DFT results

cubic antiperovskite BiCa3N, bismuth antisite on the nitrogen site, in the growth that favours it most | r2SCAN with HSE06 band edges | defect formation energy E^f for a mid-gap Fermi level 4.14 eV
wittichenite Cu3BiS3, hydrogen interstitial, in the growth that favours it most | r2SCAN with HSE06 band edges | defect formation energy E^f for a mid-gap Fermi level 1.63 eV
AgTaS3 (Cmcm), N on S's site, site 8f at 0 0.33 0.57, in the growth that favours it most | r2SCAN with HSE06 band edges | defect formation energy E^f for a mid-gap Fermi level 2.30 eV
TlAgTe (Pnma), Ag on Tl's site, in the growth that favours it most | r2SCAN+rVV10 with HSE06 band edges | defect formation energy E^f for a mid-gap Fermi level 0.63 eV
CdSO4·H2O (P21/c), Ag on Cd's site, in the growth that favours it most | r2SCAN with HSE06 band edges | defect formation energy E^f for a mid-gap Fermi level 0.21 eV
LiNbO3-type magnesium titanate (R3c), lithium substitutional on magnesium, in the growth that favours it most | r2SCAN with HSE06 band edges | defect formation energy E^f for a mid-gap Fermi level 0.52 eV
dysprosium oxyfluoride (DyOF) (R-3m), thulium substitutional on dysprosium, in the growth that favours it most | r2SCAN with HSE06 band edges (remark: further charges may be stable) | defect formation energy E^f for a mid-gap Fermi level 0.06 eV
TiBa2S4 (P21/m), titanium vacancy defect, in the growth that favours it most | r2SCAN+rVV10 with HSE06 band edges | defect formation energy E^f for a mid-gap Fermi level 1.53 eV
Ta6BaO16 (Amm2), barium vacancy defect, in the growth that favours it most | r2SCAN with HSE06 band edges (remark: By its imaginary polar vibration the perfect crystal would distort at 0 K, and these numbers are for the undistorted form) | defect formation energy E^f for a mid-gap Fermi level -0.29 eV
Ba2Si (Pnma), C on Si's site, in the growth that favours it most | r2SCAN with HSE06 band edges (remark: further charges may be stable) | defect formation energy E^f for a mid-gap Fermi level 1.48 eV
MoMgN2 (P63/mmc), molybdenum antisite on the magnesium site, in the growth that favours it most | r2SCAN with HSE06 band edges (remark: further charges may be stable) | defect formation energy E^f for a mid-gap Fermi level 2.18 eV
K-phase YSiO2N (C2/c), oxygen vacancy defect, site 8f at 0.14 0.15 0.2, in the growth that favours it most | r2SCAN with HSE06 band edges (remark: further charges may be stable; By its imaginary polar vibration the perfect crystal would distort at 0 K, and these numbers are for the undistorted form) | defect formation energy E^f for a mid-gap Fermi level 1.06 eV
CdMg4S5 (I-4m2), cadmium vacancy defect, in the growth that favours it most | r2SCAN with HSE06 band edges | defect formation energy E^f for a mid-gap Fermi level 2.06 eV
layered perovskite lanthanum dititanate (P21), native lanthanum interstitial, in the growth that favours it most | r2SCAN with HSE06 band edges (remark: further charges may be stable) | defect formation energy E^f for a mid-gap Fermi level -1.20 eV
quartz-type BAsO4 (P3121), F on O's site, site 6c at 0.08 0.69 0.78, in the growth that favours it most | r2SCAN with HSE06 band edges | defect formation energy E^f for a mid-gap Fermi level 1.27 eV
Cu3P4S3Br3 (Pnma), phosphorus vacancy defect, site 4c at 0.35 0.25 0.56, in equilibrium with the phases into which the crystal would decompose | r2SCAN with HSE06 band edges (remark: further charges may be stable) | defect formation energy E^f for a mid-gap Fermi level 1.09 eV
BiIn2GaS6 (P21/m), In on Ga's site, in the growth that favours it most | r2SCAN+rVV10 with HSE06 band edges (remark: further charges may be stable) | defect formation energy E^f for a mid-gap Fermi level 0.04 eV
Mg3Se2S (Cc), native sulfur interstitial, in the growth that favours it most | r2SCAN+rVV10 with HSE06 band edges (remark: further charges may be stable) | defect formation energy E^f for a mid-gap Fermi level 1.84 eV
Pt2BaS3 (P41212), lanthanum substitutional on barium, in the growth that favours it most | r2SCAN with HSE06 band edges | defect formation energy E^f for a mid-gap Fermi level 1.09 eV
Ba5Se4S (Immm), iron substitutional on barium, site 4i at 0 0 0.4, in the growth that favours it most | r2SCAN+rVV10 with HSE06 band edges | defect formation energy E^f for a mid-gap Fermi level 1.84 eV
Sr3Si2As4 (C2/c), germanium substitutional on arsenic, site 8f at 0.25 0.2 0.28, in the growth that favours it most | r2SCAN+rVV10 with HSE06 band edges (remark: further charges may be stable) | defect formation energy E^f for a mid-gap Fermi level 0.99 eV
Ca3SrTe4 (Cmmm), nitrogen substitutional on tellurium, site 4i at 0 0.25 0, in the growth that favours it most | r2SCAN+rVV10 with HSE06 band edges | defect formation energy E^f for a mid-gap Fermi level 2.17 eV
Ga3Cu3Te4Se2 (C2), gallium antisite on the copper site, site 4c at 0.04 0 0.29, in the growth that favours it most | r2SCAN+rVV10 with HSE06 band edges (remark: further charges may be stable) | defect formation energy E^f for a mid-gap Fermi level 1.40 eV
gamma-tricalcium phosphate, fluorine substitutional on oxygen, site 6c at 0 0 0.32, in the growth that favours it most | r2SCAN with HSE06 band edges | defect formation energy E^f for a mid-gap Fermi level 2.32 eV
InZnGeAs3 (Cm), arsenic vacancy defect, site 2a at 0.51 0 0.23, in the growth that favours it most | r2SCAN+rVV10 with HSE06 band edges (remark: further charges may be stable) | defect formation energy E^f for a mid-gap Fermi level 2.06 eV
molybdenum ditelluride (MoTe2) (P-6m2), niobium substitutional on molybdenum, site 2h at 1/3 2/3 0.32, in the growth that favours it most | r2SCAN+rVV10 with HSE06 band edges | defect formation energy E^f for a mid-gap Fermi level -0.03 eV
BaCl2·H2O (Pnma), S on Cl's site, site 4c at 0.38 0.25 0.83, in the growth that favours it most | r2SCAN with HSE06 band edges (remark: further charges may be stable) | defect formation energy E^f for a mid-gap Fermi level 2.53 eV
Ag3AsSe4 (Pmn21), chromium substitutional on arsenic, in the growth that favours it most | r2SCAN+rVV10 with HSE06 band edges | defect formation energy E^f for a mid-gap Fermi level 1.29 eV
PtP2O6 (Pmna), oxygen vacancy defect, site 8i at 0.11 0.26 0.83, in the growth that favours it most | r2SCAN with HSE06 band edges (remark: further charges may be stable) | defect formation energy E^f for a mid-gap Fermi level 0.93 eV
SnZnCuAgTe4 (I-4), strontium substitutional on silver, in the growth that favours it most | r2SCAN+rVV10 with HSE06 band edges | defect formation energy E^f for a mid-gap Fermi level 1.91 eV
Li7TaO6 (R3), Ti on Ta's site, in the growth that favours it most | r2SCAN with HSE06 band edges | defect formation energy E^f for a mid-gap Fermi level -0.28 eV
MoRb2O2F4 (Ama2), rubidium vacancy defect, site 4b at 0.25 0.05 0, in the growth that favours it most | r2SCAN with HSE06 band edges (remark: further charges may be stable) | defect formation energy E^f for a mid-gap Fermi level 0.91 eV